tetragonal N₃Ti₂W₂ in I4/mmm / r2SCAN meta-GGA / volume of the unit cell (14 atoms) 149.4 Å³ / volume per atom 10.67 Å³
tetragonal InLiSe₂ in P4/mmm / r2SCAN meta-GGA / volume of the unit cell 85.67 Å³ / number of atoms in the cell 4
Cr2Mn2Sb2O9 in P-3c1 / PBE+U / volume of the unit cell (Z = 2) 358.5 Å³
monoclinic SSb₄SeTe₄ in C2/m / PBE+D3(BJ) / volume of the unit cell 583.1 Å³ / number of formula units Z 2
LuIr in P63/mmc / r2SCAN meta-GGA / volume of the unit cell (4 atoms) 86.55 Å³
Sb2Se3 in P21/m / r2SCAN meta-GGA / volume of the unit cell (Z = 2) 298.3 Å³
BOF in P41 / r2SCAN0 / volume of the unit cell (12 atoms) 146.4 Å³
orthorhombic BaMgSr₁₄ in Amm2 / r2SCAN meta-GGA / volume of the unit cell (Z = 2) 1747 Å³
orthorhombic Ba₂FeS₄ in Pnma / HSE06+D3 / volume of the unit cell 687.1 Å³ / number of formula units Z 4
LiAg2NbSe2S2 in P2 / r2SCAN meta-GGA / volume of the unit cell 228.9 Å³ / number of formula units Z 1
trigonal CN₃Ti₃W in P3m1 / DFT (PBE) / volume of the unit cell 81.58 Å³ / number of atoms in the cell 8
rhombohedral AlAs₂In₃P₂ in R3m / GFN1-xTB (tight binding) / volume of the unit cell (hexagonal axes) 604.9 Å³ / number of formula units Z 3
orthorhombic SeTe₇Zn₈ in Pmm2 / DFT (PBEsol) / volume of the unit cell 435.0 Å³ / number of formula units Z 1
Sn2Bi2S5 in Cm / r2SCAN+SOC / volume of the unit cell 484.8 Å³ / number of atoms in the cell 18
orthorhombic Ga₂GePt₃Si₃ in Imm2 / r2SCAN meta-GGA / volume of the unit cell (18 atoms) 300.6 Å³
tetragonal FNaNb₄O₅ in P4/mmm / r2SCAN meta-GGA / volume of the unit cell (Z = 1) 142.1 Å³
tetragonal Ag₄Cu₄Ni in I4/mmm / DFT (PBEsol) / volume of the unit cell 245.4 Å³ / number of formula units Z 2 / volume per atom 13.63 Å³
tetragonal F₅Na in I4₁/amd / revTPSS / volume of the unit cell 322.7 Å³ / number of atoms in the cell 24
Ca6SnPbNF in F-43m / SevenNet-0 (machine-learned potential) / volume of the unit cell (Z = 4) 968.5 Å³ / volume per atom 24.21 Å³
orthorhombic Al₂SSe₃Sn₂ in Fmm2 / HISS / volume of the unit cell 820.9 Å³ / number of formula units Z 4
monoclinic Bi₁₈GdSb₅Se₃₆ in Pm / r2SCAN+rVV10 / volume of the unit cell (60 atoms) 1737 Å³
AgGa2 in P-3m1 / r2SCAN meta-GGA / volume of the unit cell 51.51 Å³ / number of formula units Z 1
rhombohedral GaGeSb₂ in R3̄m / r2SCAN meta-GGA / volume of the unit cell (hexagonal axes) 286.4 Å³ / number of formula units Z 3
orthorhombic MnO₃Zn₂ in Cmc2₁ / r2SCAN meta-GGA / volume of the unit cell (Z = 4) 293.8 Å³